Simulation summary

With r²SCAN, we obtain for hexagonal SnCoCeH2 [P6_3/mmc] a nearest neighbours (Co–H) of 1.58 Å, a nearest neighbours (Co–Sn) of 2.51 Å and a nearest neighbours (Ce–H) of 2.58 Å.
With r2SCAN+rVV10, we obtain for monoclinic C4H12N6O4S2 [C2/c] a nearest neighbours (H–O) of 0.98 Å, a nearest neighbours (H–N) of 1.02 Å, a nearest neighbours (C–N) of 1.30 Å and a nearest neighbours (C–S) of 1.74 Å.
Calculations on monoclinic Cu2IrCa2 [C2/c] with r²SCAN yield a nearest neighbours (Ir–Cu) of 2.52 Å and a nearest neighbours (Ca–Cu) of 2.88 Å.
With r²SCAN, we obtain for BaPt2GaGe [I4mm] a nearest neighbours (Pt–Ge) of 2.50 Å, a nearest neighbours (Pt–Ga) of 2.52 Å and a nearest neighbours (Ba–Pt) of 3.53 Å.
With r²SCAN, we obtain for monoclinic Y6SiAs2Se3 [C2/m] a nearest neighbours (Y–Si) of 2.81 Å, a nearest neighbours (Y–As) of 2.85 Å and a nearest neighbours (Y–Se) of 2.95 Å.
With r2SCAN+rVV10, we obtain for Cs8H5F3 [R-3m] a nearest neighbours (Cs–F) of 3.00 Å and a nearest neighbours (Cs–H) of 3.07 Å.
Calculations on tetragonal Al3Zn6Sr2Ba [P4/mmm] with r²SCAN yield a nearest neighbours (Zn–Al) of 2.59 Å, a nearest neighbours (Zn–Zn) of 2.63 Å, a nearest neighbours (Sr–Zn) of 3.29 Å and a nearest neighbours (Ba–Al) of 3.43 Å.
Calculations on SrCa3Rh [Pm-3m] with r²SCAN yield a nearest neighbours (Ca–Rh) of 2.82 Å and a nearest neighbours (Sr–Ca) of 3.99 Å.
With r²SCAN, we obtain for rhombohedral CeLi8Se6 [R-3] a nearest neighbours (Li–Se) of 2.52 Å and a nearest neighbours (Ce–Se) of 2.85 Å.
With r²SCAN, we obtain for cubic Pt3Sb2S2 [I2_13] a nearest neighbours (Pt–S) of 2.34 Å and a nearest neighbours (Pt–Sb) of 2.69 Å.
Calculations on LiMnNp2O8 [Cmmm] with r2SCAN+U yield a nearest neighbours (Mn–O) of 1.87 Å, a nearest neighbours (Np–O) of 1.91 Å and a nearest neighbours (Li–O) of 1.98 Å.
Calculations on tetragonal Mg4CuO5 [I4/mmm] with r2SCAN+U yield a nearest neighbours (Mg–O) of 2.01 Å and a nearest neighbours (Cu–O) of 2.04 Å.